DFT results

Crystal & Space group & Method & Result \\
\hline
CuMg$_{14}$NiO$_{16}$ & Pmmm, no. 47 & r2SCAN & average spin moment m$_s$ per Cu site including the moments it induces 0.87 μB; average spin moment m$_s$ per Ni site including the moments it induces 1.92 μB \\
CsLaMnS3 & Cmcm & r2SCAN & average spin moment m$_s$ per Mn site including the moments it induces 4.92 μB \\